Computed values

According to GGA-PBEsol, CaPtSiN in P4/nmm has a cell volume of 125.9 Å³, a number of atoms in the cell of 8 and a volume per atom of 15.74 Å³. According to r²SCANh, Na2ZnNiO4 in P2/c has a cell volume of 158.7 Å³ and a number of formula units Z of 2. At the MACE-MPA-0+D3(BJ) (machine-learned potential) level, Ca3Ga2P4 in C2/c shows a cell volume of 778.8 Å³, a number of atoms in the cell of 36 and a volume per atom of 21.63 Å³. According to PET-OMAD-S (machine-learned potential), Cd5Se2Te3 in R3m has a cell volume (hexagonal axes, 30 atoms) of 952.3 Å³. At the rigid-ion Morse (force field) level, Li4SiGeO6 in Cm shows a cell volume (24 atoms) of 252.7 Å³. According to r²SCAN, La3InSe6 in P21212 has a cell volume (Z = 4) of 1102 Å³. According to GGA-PBEsol, PdNiSb in F-43m has a cell volume (12 atoms) of 201.1 Å³. According to vdW-DF-C09, PbSiSb2 in R3m has a cell volume (hexagonal axes) of 415.8 Å³, a number of atoms in the cell of 12 and a volume per atom of 34.65 Å³. According to PET-OMat-S (machine-learned potential), URuGa5 in P4/mmm (remark: not the ground state) has a cell volume of 128.1 Å³ and a number of formula units Z of 1. According to GGA-PBEsol, Mo6CuPt in Pm-3 has a cell volume (8 atoms) of 118.6 Å³. At the r²SCAN+rVV10 level, RbK2Sn2Br7 in Imm2 shows a cell volume (24 atoms) of 882.5 Å³ and a volume per atom of 36.77 Å³. At the r²SCAN+rVV10 level, RbTiSe2S in P-1 shows a cell volume (10 atoms) of 274.7 Å³. At the GGA-PBE level, potassium plumbate in Cmc2_1 shows a cell volume of 467.5 Å³ and a number of formula units Z of 4. According to r²SCAN, TiHfN2 in R-3m has a cell volume (hexagonal axes) of 127.1 Å³ and a number of formula units Z of 3. According to HSE12s+SOC, Rh3Ag2Sb in P-3m1 has a cell volume (Z = 1) of 93.46 Å³. At the r²SCAN level, Sc3Cu4 in I4/mmm shows a cell volume of 227.6 Å³, a number of atoms in the cell of 14 and a volume per atom of 16.26 Å³. According to r²SCAN, Sc2Ag2Cu2InSn in P-4m2 has a cell volume (8 atoms) of 141.9 Å³. According to vdW-DF3-opt2, malayaite (CaSnSiO5) has a cell volume (32 atoms) of 393.9 Å³. At the vdW-DF2 level, sillenite Bi12GeO20 shows a cell volume of 1173 Å³, a number of atoms in the cell of 66 and a volume per atom of 17.78 Å³. At the HSE level, Ca3Mg3La4 in P2/m (remark: doubtful: the cells may differ in a second way, such as a distortion that only some of them made, so their differences needn't come from the stated change) shows a cell volume (Z = 1) of 352.4 Å³. According to r²SCAN+U+rVV10, Sr2CuO2Br in R-3m has a cell volume (hexagonal axes, Z = 3) of 394.9 Å³ and a volume per atom of 21.94 Å³. According to PET-MAD-S 1.6 (machine-learned potential), BaAg2TiSe4 in I222 has a cell volume of 435.2 Å³, a number of atoms in the cell of 16 and a volume per atom of 27.20 Å³. At the PET-OMat-S (machine-learned potential) level, cadmium ferrite in I4_1/amd (remark: doubtful) shows a cell volume of 344.6 Å³, a number of formula units Z of 4 and a volume per atom of 12.31 Å³. According to r²SCAN, MnSO4 in Cmcm has a cell volume (24 atoms) of 288.2 Å³. According to r²SCAN, Mg2HgZn2Te5 in R3m has a cell volume (hexagonal axes) of 960.4 Å³, a number of formula units Z of 3 and a volume per atom of 32.01 Å³. According to r²SCAN+rVV10, InTaS2 in P-6m2 has a cell volume of 81.96 Å³, a number of atoms in the cell of 4 and a volume per atom of 20.49 Å³. According to GGA-PBEsol, cesium hexafluorobromate in R-3m (remark: doubtful) has a cell volume (hexagonal axes) of 451.7 Å³ and a number of atoms in the cell of 24. At the PET-OMAD-S+D3(BJ) (machine-learned potential) level, CaCuAuGeS4 in C2 shows a cell volume of 304.5 Å³ and a number of atoms in the cell of 16. According to r²SCAN, HfTa3N6 in P2_1/m has a cell volume of 203.6 Å³, a number of atoms in the cell of 20 and a volume per atom of 10.18 Å³. At the LAK level, rock-salt zirconium monosulfide shows a cell volume of 147.5 Å³ and a number of atoms in the cell of 8. According to GGA-PBE, PbSnF6 in R-3 has a cell volume (hexagonal axes) of 349.2 Å³ and a number of atoms in the cell of 24. At the PET-OMAD-S (machine-learned potential) level, Sr2TaSnO6 in P4/mmm shows a cell volume (10 atoms) of 133.7 Å³.